Computed values

## CdPb2SeTe2 in No. 107
r²SCAN results
unit cell volume (Z = 2): 370.9 Å³

## ordered Mg0.2Zn0.8O in No. 44
MACE-MPA-0 (machine-learned potential) results
unit cell volume (20 atoms): 247.4 Å³

## Al3NiTa2 in No. 194
GGA-PBEsol results
cell volume (12 atoms): 173.6 Å³
volume per atom: 14.47 Å³

## Ca2MnO3 in Immm
r²SCAN results
unit-cell volume: 152.9 Å³
number of formula units Z: 2
volume per atom: 12.74 Å³

## Zr5Au4In in P4/mmm
r²SCAN results
conventional cell volume: 200.6 Å³
number of formula units Z: 1

## Mg5Ga2Pb in I4/mcm
r²SCAN results
unit cell volume (Z = 4): 705.6 Å³

## Ho3Cu4Ge4 in Immm
r²SCAN results
conventional cell volume: 378.0 Å³
number of atoms in the cell: 22

## cubic Rb2S
GGA-PBE results
conventional cell volume (Z = 4): 481.3 Å³